According to DFT-HSE06, orthorhombic HgSiTe [Pmn2₁] (remark: without LO-TO splitting) has a top optical phonon of 259 cm-1. At the DFT-HSE06 level, CsRbNb2N4 [F-43m] shows a bulk modulus of 107 GPa.